{"compound": "Cu2Sb-type manganese aluminum germanide", "expt.": "ordered moment 1.7 μB (Cu2Sb type, for Mn, M(I) site)", "method": "r²SCAN", "magnetic moment on the manganese atom [μ_B]": 2.56, "magnetic moment on the aluminum atom [μ_B]": -0.06, "magnetic moment on the germanium atom [μ_B]": -0.09}
{"compound": "intermetallic NiPd₃", "space_group": "Cmcm", "method": "r²SCAN", "magnetic moment on the nickel atom [μ_B]": 1.19}
{"compound": "IrPtCu2", "space_group": "R-3m", "method": "r²SCAN", "magnetic moment on the iridium atom [μ_B]": 0.30, "magnetic moment on the copper atom [μ_B]": 0.04}
{"compound": "TlPa₂S₅ (thallium protactinium sulfide)", "space_group": "I4/mcm", "method": "r2SCAN+rVV10", "magnetic moment on the protactinium atom [μ_B]": 0.40}
{"compound": "VCoSb", "space_group": "F-43m", "method": "r²SCAN", "magnetic moment on the vanadium atom [μ_B]": 1.56, "magnetic moment on the cobalt atom [μ_B]": -0.73, "magnetic moment on the antimony atom [μ_B]": -0.05}
{"compound": "intermetallic Mg₃MnNi₈", "space_group": "R3m", "method": "r²SCAN", "magnetic moment on the manganese atom [μ_B]": 4.04}
{"compound": "NaPuO3", "space_group": "Pnma", "method": "r2SCAN+U", "magnetic moment on the plutonium atom [μ_B]": 2.77}
{"compound": "CoPt5", "space_group": "C2/m", "method": "r²SCAN", "magnetic moment on the cobalt atom [μ_B]": 2.31}